MgZn₄Ge [F4̄3m, No. 216] by r2SCAN -> orbital-resolved DOS at EF for Zn 3d (eV⁻¹ per Zn atom) 0.013, orbital-resolved DOS at EF for Ge 4s (eV⁻¹ per Ge atom) 0.043, orbital-resolved DOS at EF for Ge 4p (eV⁻¹ per Ge atom) 0.52
Mg8Rh2Ga [C2/m] by r2SCAN -> orbital-resolved DOS at EF for Rh 4d (eV⁻¹ per Rh atom) 0.37, orbital-resolved DOS at EF for Ga 4s (eV⁻¹ per Ga atom) 0.048, orbital-resolved DOS at EF for Ga 4p (eV⁻¹ per Ga atom) 0.46
YTh₂B₆C₃ [P6/mmm, No. 191] by r2SCAN -> orbital-resolved DOS at EF for Y 4d (eV⁻¹ per Y atom) 0.39, orbital-resolved DOS at EF for Th 6d (eV⁻¹ per Th atom) 0.20, orbital-resolved DOS at EF for Th 5f (eV⁻¹ per Th atom) 0.28, orbital-resolved DOS at EF for B 2p (eV⁻¹ per B atom) 0.11, orbital-resolved DOS at EF for C 2p (eV⁻¹ per C atom) 0.18
NbNi₁₄Cu [P4/mmm, No. 123] by r2SCAN -> orbital-resolved DOS at EF for Nb 4d (eV⁻¹ per Nb atom) 0.57, orbital-resolved DOS at EF for Ni 3d (eV⁻¹ per Ni atom) 1.11, orbital-resolved DOS at EF for Cu 3d (eV⁻¹ per Cu atom) 0.28